Q: What does r2SCAN+U give for Sr2CoRhO6 in C2/m?
A: The avg. on-site spring constant k of Sr is 91 N/m, the avg. on-site spring constant k of Co is 184 N/m, the avg. on-site spring constant k of Rh is 563 N/m and the avg. on-site spring constant k of O is 159 N/m.

Task: estimate the r²SCAN result for tetragonal Al3CuLa in I4mm.
Answer: avg. on-site spring constant k of La 114 N/m, avg. on-site spring constant k of Cu 107 N/m and avg. on-site spring constant k of Al 104 N/m

Q: What does r²SCAN give for cubic AgMgP in F-43m?
A: The avg. on-site spring constant k of Mg is 73 N/m, the avg. on-site spring constant k of Ag is 40 N/m and the avg. on-site spring constant k of P is 114 N/m.

Q: What does r²SCAN give for tetragonal Na3O4P?
A: The avg. on-site spring constant k of Na is 59 N/m, the avg. on-site spring constant k of P is 1020 N/m and the avg. on-site spring constant k of O is 313 N/m.